First-principles data

According to GGA-PBEsol, GeBiGaS4 [I-4m2] has a cell volume V of 305.7 Å³ and a number of atoms in the cell of 14. According to LDA, quartz-type GeO2 has a unit cell volume of 116.2 Å³ and a number of formula units Z of 3. According to GGA-PBEsol, Rb3CrF6 [I4/mmm] has a volume of the conventional unit cell (20 atoms) of 382.6 Å³. At the r²SCAN level, monoclinic barium scandium fluoride (BaSc2F8) [C2/m] shows a conventional cell volume (22 atoms) of 270.6 Å³ and a volume per atom of 12.30 Å³. According to r²SCAN, hexagonal intermetallic TaCu2 [P6/mmm] has a unit-cell volume of 40.43 Å³ and a number of formula units Z of 1. According to r2SCAN+U, tetragonal samarium molybdenum oxide (Sm2Mo2O7) [I4_1/a] has a unit cell volume of 567.2 Å³ and a number of atoms in the cell of 44. At the MACE-MPA-0 (machine-learned potential) level, NbRu2In [Fm-3m] shows a volume of the unit cell (16 atoms) of 259.7 Å³. At the HSE level, PtCuAl4 [R-3m] shows a unit cell volume (hexagonal axes, Z = 3) of 299.0 Å³ and a volume per atom of 16.61 Å³. According to MS2, monoclinic ordered PtNiGe0.5Si1.5 [Pm] has a unit cell volume (8 atoms) of 108.9 Å³. At the GGA-PBEsol level, monoclinic AuAsTe4 [C2/m] shows a unit cell volume (Z = 2) of 312.8 Å³. According to rigid-ion Morse (force field), monoclinic calcium zinc oxide (Ca2ZnO3) [C2/m] has a unit cell volume (Z = 4) of 290.9 Å³. At the PET-OMat-S+D3(BJ) (machine-learned potential) level, monoclinic indium gallium aluminum phosphide (InGaAlP3) [Cm] shows a cell volume (Z = 2) of 261.9 Å³. According to GGA-PBEsol, Cs2AgYF6 [Fm-3m] has a volume of the conventional unit cell of 773.3 Å³ and a number of formula units Z of 4. According to r²SCAN, rhombohedral Al5NP3As [R3m] has a unit cell volume (hexagonal axes) of 564.9 Å³, a number of atoms in the cell of 30 and a volume per atom of 18.83 Å³. At the SOGGA level, orthorhombic ordered Ta0.5Nb0.5Mo3 [Amm2] shows a volume of the conventional unit cell (16 atoms) of 251.6 Å³. According to HSE, InHfTaO6 [P312] has a cell volume (Z = 1) of 107.7 Å³. At the HSE level, LuAgS2 [I41md] shows a unit-cell volume of 341.4 Å³ and a number of atoms in the cell of 16. At the r2SCAN+U level, monoclinic VSbO5 [C2/c] shows a cell volume (28 atoms) of 402.9 Å³ and a volume per atom of 14.39 Å³. At the GGA-PBEsol level, trigonal intermetallic LaAlGa2 [P-3m1] shows a cell volume (Z = 2) of 180.8 Å³ and a volume per atom of 22.60 Å³. At the r²SCAN level, Tb4Ru3Cu [P4/mmm] shows a cell volume V of 157.9 Å³, a number of atoms in the cell of 8 and a volume per atom of 19.74 Å³. According to r2SCAN+rVV10, rhombohedral Rb4Y11ScHf8O36 [R-3m] has a unit cell volume (hexagonal axes) of 2516 Å³ and a number of atoms in the cell of 180. According to HSE06+D3, tetragonal ordered Cd0.25Zn0.75S [I-42m] has a cell volume V (16 atoms) of 326.9 Å³. According to r²SCAN, half-Heusler ZrRhBi has a conventional cell volume (Z = 4) of 262.9 Å³. At the LDA level, tetragonal RaAuSeF [P4/nmm] shows a unit cell volume (Z = 2) of 173.7 Å³.